{"compound": "tetragonal silver zinc tin sulfide", "space_group": "I-4", "system": "temperature: 300, grain: 20", "method": "Boltzmann equation in PET-MAD, on a structure that the potential relaxed and DFT didn't", "share of the lattice thermal conductivity that is tunnelling between modes at 300 K by the Boltzmann equation in a learned potential [%]": 16.33, "share of the heat-carrying phonons' scattering that is by four-phonon collisions at 300 K by the Boltzmann equation in a learned potential [%]": 32.0, "free path beyond which half of the heat is carried at 300 K by the Boltzmann equation in a learned potential [nm]": 8.1, "lattice thermal conductivity along a at 300 K by the Boltzmann equation in a learned potential [W/(m K)]": 0.73, "lattice thermal conductivity along b at 300 K by the Boltzmann equation in a learned potential [W/(m K)]": 0.73, "lattice thermal conductivity along c at 300 K by the Boltzmann equation in a learned potential [W/(m K)]": 0.65}
{"compound": "K2LiAlP2", "space_group": "Ibam", "system": "interstitial H", "method": "HSE", "transition level above valence band (+1/-1) [eV]": 1.44, "transition level below conduction band (+1/-1) [eV]": 1.20}
{"compound": "cubic As1 Ba1 Na1", "space_group": "F-43m", "method": "r²SCAN", "mean lattice thermal conductivity at 300 K [W/(m K)]": 1.710, "mean lattice thermal conductivity at 300 K with a single isotope of each element [W/(m K)]": 1.713}
{"compound": "orthorhombic Ca1 Ir2 Sr1", "space_group": "Amm2", "method": "r²SCAN", "mean interband ε2 from 800 to 2500 nm": 12}
{"compound": "tetragonal Cu2 La1 Lu1 O2 S2", "space_group": "P4mm", "method": "r²SCAN", "nearest neighbours (Lu–O) [Å]": 2.19, "nearest neighbours (Cu–S) [Å]": 2.36, "nearest neighbours (La–O) [Å]": 2.36}
{"compound": "monoclinic O8 Sr1 V3", "space_group": "C2/m", "system": "(110) slab, t_film = 4.7 Å", "method": "PET-OMat-S (machine-learned potential)", "surface energy [J/m2]": 0.4}
{"compound": "tetragonal Ge1 Si1 Te2 Zr2", "space_group": "P-4m2", "method": "r²SCAN", "plasma energy (a) [eV]": 4.1, "plasma energy (c) [eV]": 1.1}
{"compound": "orthorhombic vanadium(III) oxychloride", "space_group": "Pmmn", "method": "PBE+U", "spin moment of V [μB]": 1.52, "measured": "ordered moment = 1.48 μB (orthorhombic, for V, 4 K)"}
{"compound": "rhombohedral Li3 Pu3 S8 V1", "space_group": "R-3m", "method": "r²SCAN", "net moment [μB/atom]": 1.1}
{"compound": "anosovite-type Ta3N5 (110) covered by orthorhombic perovskite NaMgF3 (010)", "method": "r2SCAN+rVV10", "work of separation [J/m²]": 0.962, "shortest distance across [Å]": 2.04, "interface dipole [eV]": -0.939}
{"compound": "triclinic Bi6 Mg1 Nb3 O18", "space_group": "P1", "method": "r²SCAN", "nearest neighbours (Nb–O) [Å]": 1.82, "nearest neighbours (Mg–O) [Å]": 1.98, "nearest neighbours (Bi–O) [Å]": 2.12}
{"compound": "rhombohedral Ge2 Mn3 Sb8", "space_group": "R-3", "method": "r²SCAN", "energy of formation [eV/atom]": 0.0}